With HSE, we obtain for K2Ca4USi4O16 (P-1, No. 2) a high-frequency dielectric constant of 2.73, an index of refraction of 1.65, an optical birefringence of 0.042, a reflectance in the transparent region below the gap of 0.060 and an electronic polarizability volume of 34.1 Å³ per formula unit.
With r²SCAN, we obtain for Ca8Mg2Zn (C2/m, No. 12) a colour parameter L* of 84, a CIELAB red-green coordinate a* of 3, a b* value of 9 and a CIELAB chroma C* of 9.
Calculations on Ta2Rh3Pt3 (Pmmm, No. 47) with r²SCAN yield an interband ε_2 averaged over 800–2500 nm of 35.
Calculations on Ca8As5Br (I-4, No. 82) with r²SCAN yield a shear modulus of 28 GPa and a modulus of elasticity in tension of 69 GPa.
With r2SCAN with HSE06 band edges, we obtain for Br substituting for As in gallium arsenide (GaAs) (remark: further charges may be stable) a no. of unpaired e⁻ (charge +2) of 0.00 and a no. of unpaired e⁻ (charge +1) of 1.
With PET-MAD-S 1.6+D3(BJ) (machine-learned potential), we obtain for Zn6SSe2Te3 (Amm2, No. 38) an atomic volume of 24.5 Å3/atom.
Calculations on glassy Al29Zr9.2O61.8 with r2SCAN+rVV10 (remark: a learned potential made the glass; this method failed its lab check; its conductivities tend to be low) yield a harmonic Allen-Feldman heat conductivity at 300 K of 1.23 W m⁻¹ K⁻¹ and a heat diffusivity at 300 K of 0.500 mm²/s.
With r²SCAN, we obtain for BaRuRhAs2 (I-4m2, No. 119) an absolute value of the nuclear quadrupole coupling constant of ruthenium of 6.52 MHz, a maximum ruthenium nuclear quadrupole resonance (NQR) frequency of 1.96 MHz, a Rh-site V_zz of 2.67 ×10²¹ V/m², a rhodium electric field gradient (EFG) asymmetry parameter of 0.00, an As-site V_zz of 4.16 ×10²¹ V/m² and an arsenic electric field gradient (EFG) asymmetry parameter of 0.95.
With r²SCAN, we obtain for a neutral zinc vacancy (V_Zn) in Ir7Zn (Fm-3m, No. 225) (periodic cell with 32 atoms) an average outward relaxation of the first-neighbor shell around the defect of -0.053 angstrom and a maximum host-atom displacement of 0.053 angstrom.
Calculations on SnGeSi2O8 (P2/m, No. 10) with r²SCAN (remark: without LO-TO splitting) yield a top zone-centre optical mode of 923 cm^-1.
With r²SCAN, we obtain for AgGaSiSe4 (I-4, No. 82) (remark: signs depend on the cell's orientation) a second-order nonlinear coefficient d14 of 33.1 pm/V and a second-order nonlinear coefficient d31 of -11.6 pm/V.
Calculations on CaRh6SiP3 (P-6m2, No. 187) with r²SCAN yield an interband contribution to ε_2 at 0.5 eV of 46, an interband contribution to ε_2 at 0.75 eV of 36, an interband contribution to ε_2 at 1 eV of 26, an interband contribution to ε_2 at 1.25 eV of 21, an interband contribution to ε_2 at 1.5 eV of 20 and an interband contribution to ε_2 at 2 eV of 22.
Calculations on amorphous As22Se40Te38 with r2SCAN with HSE06's shift (remark: a learned potential made the glass; this method failed a lab check: Tauc gap, between like materials) yield a calculated Tauc gap of 0.942 eV.
Calculations on C24H32N8O6S2 (P-1) with r2SCAN+rVV10 shifted to the HSE06 gap yield a n(0) of 1.72, a high-frequency dielectric constant of 2.96, a real part of the complex refractive index at 589 nm of 1.76, an optical anisotropy Δn in the long-wavelength limit of 0.208, an optical birefringence at 589 nm of 0.246 and an Abbe value of 23.
Calculations on cubic Mn2FeGa ((001) biaxial strain, ε = -2%) with GGA-PBEsol (remark: doubtful) yield a wavenumber of the lowest-lying optical phonon at the Brillouin zone centre (negative if imaginary) of 197.7 cm^-1.
With r²SCAN, we obtain for MoPt2Ag (P4/mmm, No. 123) a second-order elastic constant C11 of 373 GPa, a second-order elastic constant C12 of 105 GPa, a second-order elastic constant C13 of 156 GPa, a second-order elastic constant C33 of 277 GPa, a second-order elastic constant C44 of 84.4 GPa and a second-order elastic constant C66 of 70.0 GPa.
Calculations on silver(II) triflate (P-1, No. 2) with r2SCAN+rVV10 yield a second-order elastic constant C11 of 41.5 GPa, a second-order elastic constant C12 of 9.3 GPa, a second-order elastic constant C13 of 9.4 GPa, a second-order elastic constant C22 of 22.5 GPa, a second-order elastic constant C23 of 10.8 GPa and a second-order elastic constant C33 of 38.8 GPa.
With r2SCAN+rVV10, we obtain for AgIn3As2S2 (P-4m2, No. 115) a shear modulus of 19 GPa and a modulus of elasticity in tension of 53 GPa.
With r2SCAN with HSE06 band edges, we obtain for nitrogen substituting for oxygen (N_O) in calcium metaphosphate (Cc, No. 9) (Wyckoff position 4a at (0.11, 0.1, 0.54), chemical potentials most favourable to the defect) a defect formation energy of the 0 charge state for E_F at the valence band edge of 2.33 eV and a defect formation energy of the -1 charge state for E_F at the valence band edge of 4.99 eV.
With r²SCAN, we obtain for BaMgZnS3 (Cmcm) (at 300 K) an intragrain lattice thermal conductivity along a for a grain size of 100 nm of 2.1 W m⁻¹ K⁻¹, an intragrain lattice thermal conductivity along b for a grain size of 100 nm of 1.1 W m⁻¹ K⁻¹ and a lattice contribution to the thermal conductivity along c within one grain of size 100 nm of 1.2 W m⁻¹ K⁻¹.
Calculations on C8H8Br2CoN4 (I4122, No. 98) with r2SCAN+rVV10 yield an average frequency weighted by the Co partial VDOS of 179 cm^-1, an average frequency weighted by the C partial VDOS of 861 cm^-1, an average frequency weighted by the N partial VDOS of 725 cm^-1, an average frequency weighted by the H partial VDOS of 1680 cm^-1 and an average frequency weighted by the Br partial VDOS of 95 cm^-1.
Calculations on lithium sodium tetraborate (Fdd2, No. 43) with r²SCAN (remark: signs depend on the cell's orientation) yield a piezoelectric constant d15 of -3.0 pC/N, a piezoelectric constant d24 of 2.5 pC/N, a piezoelectric constant d31 of 0.2 pC/N, a piezoelectric constant d32 of 8.4 pC/N and a piezoelectric constant d33 of -11.4 pC/N.
With HSEsol, we obtain for Ag2Ga (Cmcm, No. 63) an atomic volume of 16.5 Å3/atom.
With r²SCAN, we obtain for AgCuZnAlSe4 (I-4, No. 82) a magnetization M of 0.00 μ_B/atom.